DFT results

- trigonal HfIn4C4 (P-3m1): Meep, on r2SCAN wire-grid polarizer extinction ratio at 365 nm 32.2 dB, wire-grid polarizer transmittance at 365 nm 64 %
- LiTi3O6 (Cm): Meep, on r2SCAN wire-grid polarizer extinction ratio at 365 nm 1.8 dB, wire-grid polarizer transmittance at 365 nm 94 %
- orthorhombic Tm3CS2 (Immm): Meep, on r2SCAN wire-grid polarizer extinction ratio at 365 nm 12.4 dB, wire-grid polarizer transmittance at 365 nm 72 %
- BaV8O16 (P-1), gap: own, wavelength: 365, period: 100, width: 30, height: 150: Meep, on r2SCAN+U wire-grid polarizer extinction ratio at 365 nm 9.0 dB, wire-grid polarizer transmittance at 365 nm 81 %